formula; space group; theory; result
intermetallic Zr2Pt2Al; P4/mbm, no. 127; r2SCAN; "unscreened plasma energy of free electrons 4.34 eV; least unscreened plasma energy over polarisations 3.04 eV; lowest plasmon 15.86 eV; plasmonic quality −ε1/ε2 at 633 nm 0.00; sunlight absorbed by an opaque piece 41 %; daylight through a 10 nm film 23 %"
η-MgZn2; P63/mmc; r2SCAN; "unscreened plasma energy of free electrons 5.34 eV; lowest plasmon 12.20 eV; plasmonic quality −ε1/ε2 at 633 nm 0.77; sunlight absorbed by an opaque piece 23 %; daylight through a 10 nm film 10 %; width of hyperbolic range 0.00 eV"
intermetallic Y4Ru3Ag; P4/mmm, no. 123; r2SCAN; "unscreened plasma energy of free electrons 4.25 eV; least unscreened plasma energy over polarisations 4.06 eV; lowest plasmon 11.39 eV; plasmonic quality −ε1/ε2 at 633 nm 0.33; sunlight absorbed by an opaque piece 41 %; daylight through a 10 nm film 33 %"
intermetallic ScNiPdSn; F-43m, no. 216; r2SCAN; "unscreened plasma energy of free electrons 4.20 eV; lowest plasmon 13.54 eV; plasmonic quality −ε1/ε2 at 633 nm 0.18; sunlight absorbed by an opaque piece 47 %; daylight through a 10 nm film 36 %; mean interband ε2 from 800 to 2500 nm 26"
Y2AgO2 (yttrium silver oxide); I4/mmm, no. 139; r2SCAN; "unscreened plasma energy of free electrons 3.96 eV; least unscreened plasma energy over polarisations 0.66 eV; lowest plasmon 13.06 eV; sunlight absorbed by an opaque piece 54 %; daylight through a 10 nm film 74 %; width of hyperbolic range 1.59 eV"
Sc6RuCu5; Cmmm; r2SCAN; "unscreened plasma energy of free electrons 4.56 eV; least unscreened plasma energy over polarisations 4.24 eV; lowest plasmon 12.93 eV; sunlight absorbed by an opaque piece 41 %; daylight through a 10 nm film 39 %; width of hyperbolic range 0.00 eV"
intermetallic Ag5In; Cmmm, no. 65; r2SCAN; "unscreened plasma energy of free electrons 8.12 eV; least unscreened plasma energy over polarisations 7.86 eV; plasmonic quality −ε1/ε2 at 633 nm 3.5; sunlight absorbed by an opaque piece 14 %; daylight through a 10 nm film 44 %; width of hyperbolic range 0.00 eV"
B2 WMo; -; r2SCAN; "unscreened plasma energy of free electrons 7.17 eV; lowest plasmon 12.44 eV; sunlight absorbed by an opaque piece 36 %; daylight through a 10 nm film 18 %; mean interband ε2 from 800 to 2500 nm 37"
intermetallic SrNiIn4; Cmcm, no. 63; r2SCAN; "unscreened plasma energy of free electrons 4.95 eV; least unscreened plasma energy over polarisations 4.03 eV; lowest plasmon 11.58 eV; plasmonic quality −ε1/ε2 at 633 nm 0.60; sunlight absorbed by an opaque piece 31 %; daylight through a 10 nm film 23 %"
intermetallic SrLa2Zn3; P4/mmm, no. 123; r2SCAN; "unscreened plasma energy of free electrons 3.51 eV; least unscreened plasma energy over polarisations 3.05 eV; lowest plasmon 11.53 eV; plasmonic quality −ε1/ε2 at 633 nm 0.34; sunlight absorbed by an opaque piece 37 %; daylight through a 10 nm film 26 %"
DyPtGe (dysprosium platinum germanide); Pnma, no. 62; r2SCAN; "unscreened plasma energy of free electrons 4.12 eV; least unscreened plasma energy over polarisations 3.65 eV; lowest plasmon 16.24 eV; sunlight absorbed by an opaque piece 50 %; daylight through a 10 nm film 34 %; width of hyperbolic range 0.00 eV"
intermetallic AgIn5Ga4; P4/mmm, no. 123; r2SCAN; "unscreened plasma energy of free electrons 8.83 eV; least unscreened plasma energy over polarisations 7.48 eV; lowest plasmon 11.98 eV; plasmonic quality −ε1/ε2 at 633 nm 2.4; sunlight absorbed by an opaque piece 10 %; daylight through a 10 nm film 12 %"
HfTi2NbC4 (hafnium titanium niobium carbide); P2/m, no. 10; r2SCAN; "unscreened plasma energy of free electrons 5.15 eV; least unscreened plasma energy over polarisations 5.05 eV; lowest plasmon 22.70 eV; sunlight absorbed by an opaque piece 52 %; daylight through a 10 nm film 27 %; width of hyperbolic range 0.00 eV"
intermetallic Mg17Al12; I-43m, no. 217; r2SCAN; "unscreened plasma energy of free electrons 4.52 eV; lowest plasmon 13.12 eV; plasmonic quality −ε1/ε2 at 633 nm 1.4; sunlight absorbed by an opaque piece 17 %; daylight through a 10 nm film 12 %; mean interband ε2 from 800 to 2500 nm 95"